Calculated properties

According to DFT (r2SCAN), antiperovskite Mn3PtN has a density of states at the Fermi level with spin-orbit coupling of 0.35 per eV per atom and a cohesive energy including spin-orbit coupling of 4.57 eV/atom. At the hybrid DFT (HSE06) level, a Co_{Si} center in Si2N2O glass (site-to-site average) (remark: this method failed its lab check in oxides; a learned potential made the glass) shows an E(-1/0) - E_VBM of 0.89 eV, an E_CBM - E(-1/0) of 3.79 eV, an E(-2/-1) - E_VBM of 2.26 eV, an E_CBM - E(-2/-1) of 2.43 eV and an E_CBM - E(-1/+1) of 4.12 eV. According to DFT (LDA), the (110) surface of orthorhombic InGeI3 [Cmcm] (slab thickness = 16.5 Å) (remark: doubtful: the cells may differ in a second way, such as a distortion that only some of them made, so their differences needn't come from the stated change) has a surface EA of 4.08 eV. According to DFT (r2SCAN), HfZrB4 [P6/mmm] has a Hf-5d N(EF) per eV per Hf atom of 0.17, a Zr-4d N(EF) per eV per Zr atom of 0.21 and a B-2p N(EF) per eV per B atom of 0.034. At the TM level, Mg3NSb [Pm-3m] shows an E_form of -0.68 eV/atom. According to DFT (r2SCAN), monoclinic K2PuO2F4 [C2/m] has a Pu magnetic moment of 1.65 μB and an O magnetic moment of -0.10 μB. At the DFT (r2SCAN) level, Nb3Sb(PO4)6 [R3] (remark: signs depend on the cell's orientation) shows a r33 of -3.73 pm/V, a r22 of 1.66 pm/V, a r41 of -1.04 pm/V, a r11 of 0.35 pm/V, a r13 of -0.27 pm/V and a r51 of 0.05 pm/V. According to r2SCAN+rVV10, Ta20.6Hf6.5Nb2.4O70.5 glass (remark: a learned potential made the glass; this method failed its lab check; its conductivities tend to be low) has a thermal conductivity at 600 K from Allen-Feldman theory of 0.803 W/mK. According to DFT (r2SCAN), monoclinic V2Pd8Au [C2/m] has a magnitude of the V spin magnetic moment with spin-orbit coupling of 1.52 μB. At the HSE06+D3 level, monoclinic C10H18 [P2_1/c] (at 0.5 GPa) shows a longest H bond length in the first coordination shell of 1.100 angstrom and a volumetric change of -4.086 %. At the DFT (r2SCAN) level, monoclinic SnAs2O7 [C2] shows an electronic part of the relative permittivity at the r²SCAN level of 3.22. At the DFT-PBEsol level, a La_{Pt}^0 center (site 1 of 2) in orthorhombic La5Pt2Sn [Fmmm] (cell size N_atoms = 32) shows an electronic DOS in a window of about ±0.4 eV centered on the Fermi energy of 1.062 states/eV per atom.